First-principles data

Compound & Space group & Method & Remark & Result \\
\hline
Mg$_{2}$Zn$_{3}$S$_{5}$ & R3m, #160 & AM05 & - & unit cell volume (hexagonal axes) 635.4 Å³; number of formula units Z 3 \\
MgSc2Al & Fm-3m & SevenNet-l3i5 (machine-learned potential) & - & unit cell volume (16 atoms) 335.4 Å³; volume per atom 20.96 Å³ \\
NbNiOs & Cmcm & r2SCAN+rVV10 & - & unit cell volume (24 atoms) 340.6 Å³ \\
CoNiCu & Imm2, #44 & HSE06 & doubtful: it relaxed to a cell whose proportions differ from the given one's by over 8% & unit cell volume (Z = 2) 71.32 Å³ \\
Ba$_{5}$As$_{2}$Te$_{2}$ & C2/m, #12 & r2SCAN & - & unit cell volume 849.8 Å³; number of formula units Z 2 \\
Co$_{3}$Ni & Pm$\bar{3}$m, #221 & PET-OMat-S (machine-learned potential) & - & unit cell volume (Z = 1) 43.30 Å³ \\
HfZrTiN3 & C2 & SevenNet-0 (machine-learned potential) & - & unit cell volume (Z = 2) 135.5 Å³ \\
NaVO3 & R3c & r2SCAN & - & unit cell volume (hexagonal axes, Z = 6) 321.0 Å³ \\
NbO-type molybdenum mononitride & - & r2SCAN & - & unit cell volume (6 atoms) 68.58 Å³; volume per atom 11.43 Å³ \\
Lu$_{2}$VCrO$_{6}$ & P4/mmm, #123 & SevenNet-0 (machine-learned potential) & - & unit cell volume (Z = 1) 114.0 Å³ \\
Cd4Mg2Se5Te & Cm & r2SCAN & - & unit cell volume 698.8 Å³; number of atoms in the cell 24; volume per atom 29.12 Å³ \\
ErAcNpO$_{6}$ & P$\bar{3}$1c, #163 & r2SCAN & - & unit cell volume (18 atoms) 296.1 Å³ \\